Calculated properties

With r²SCAN + spin-orbit coupling, we obtain for As3 Ba2 Mg2 (C2/m) (remark: The undoped crystal's own electrons and holes change the coefficient by 10 μV/K or more up to 10¹⁸ per cm³ at 600 K and up to 10¹⁹ at 900 K, and the second set's often at heavier doping and lower temperature too. Those values hang on the gap, and on giving electrons and holes the same relaxation time. r2SCAN usually makes a gap too narrow) a ratio of electrical conductivity to relaxation time along the highest-conductivity axis at 300 K without doping of 7.1e-05 ×10¹⁸ per Ω m s, a ratio of electrical conductivity to relaxation time along the highest-conductivity axis at 600 K without doping of 0.054 ×10¹⁸ per Ω m s, a ratio of electrical conductivity to relaxation time along the highest-conductivity axis at 900 K without doping of 0.56 ×10¹⁸ per Ω m s, an intrinsic conductivity per relaxation time σ/τ at 300 K along the second most conductive axis of 3.1e-05 ×10¹⁸ per Ω m s, an intrinsic conductivity per relaxation time σ/τ at 600 K along the second most conductive axis of 0.021 ×10¹⁸ per Ω m s and an intrinsic conductivity per relaxation time σ/τ at 900 K along the second most conductive axis of 0.19 ×10¹⁸ per Ω m s. With r²SCAN + spin-orbit coupling, we obtain for Bi3 In1 Se8 Sn2 (C2/m) (remark: The undoped crystal's own electrons and holes change the coefficient by 10 μV/K or more up to 10²⁰ per cm³ at 300 K, up to 10²⁰ at 600 K and up to 10²¹ at 900 K, and the second set's often at heavier doping and lower temperature too. Those values, of which some even have their sign reversed, hang on the gap, and on giving electrons and holes the same relaxation time. r2SCAN usually makes a gap too narrow. HSE06 gives these bands a gap of 0.08 eV) a σ/τ (undoped, 300 K) of 1.4 ×10¹⁸ per Ω m s, a σ/τ (undoped, 600 K) of 4.0 ×10¹⁸ per Ω m s and a σ/τ (undoped, 900 K) of 6.6 ×10¹⁸ per Ω m s.